DFT results

Crystal & Space group & Case & Functional & Remark & Calculated bandgap energy [eV] & expt. \\
\hline
calcium tin telluride Ca3SnTe4 & #123 & - & HSE06 & - & 1.00 & - \\
intermetallic Sr3InGa3 & #12 & - & r2SCAN & - & 0.00 & - \\
cesium lanthanum samarium sulfide Cs3La2SmS6 & #12 & - & HSE06 & 4f levels left out & 3.22 & - \\
Ru4Cu3Al3 & Cm & +1.6% biaxial strain in the (001) plane & optB88-vdW & - & 0.00 & - \\
sodium lithium manganese oxide Na3LiMn2O6 & #12 & - & HSE06 & - & 3.70 & - \\
tungsten carbide & #129 & - & r2SCAN-L & - & 0.00 & WC (P-6m2): band gap = 0 eV (a metal, no gap) \\
magnesium zinc oxide Mg2ZnO3 & #71 & at 2 GPa & HSE06 & - & 4.81 & - \\
Au5VO4 & C2/c & - & r2SCAN+U & - & 0.00 & - \\